formula; space group; system; method; result
PbZnF6; R-3; temp. 300 K; DFT (r2SCAN); "phonon frequency at which cumulative κ_lat reaches 50% of the total 46 cm^-1; phonon frequency at which cumulative κ_lat reaches 90% of the total 110 cm^-1"
Ba8Bi4O17; P1; -; DFT (r2SCAN); "upper bound on the polarization switching barrier 36.7 meV atom⁻¹; polar double-well depth (upper bound) 36.7 meV atom⁻¹; upper bound on the ideal switching field 23.7 MV/cm; energy difference ΔE (non-polar reference minus polar structure) 36.7 meV atom⁻¹"
Al6P5As; P-4m2; uniaxially strained by -1.6% along [001]; DFT (PBEsol); "frequency of the lowest Γ-point optical mode (negative values denote imaginary frequencies) 77.10 cm^-1; lattice thermal conductivity (κ_xx + κ_yy + κ_zz)/3 at room temperature 41.62 W/mK; κ_L (⊥ c, 300 K) 47.99 W/mK; lattice thermal conductivity parallel to c (300 K) 28.88 W/mK; average lattice thermal conductivity of the isotopically pure crystal at room temperature 41.62 W/mK"
Ra2EuB6O12; R-3; -; DFT (r2SCAN); V/N 13.7 Å³ per atom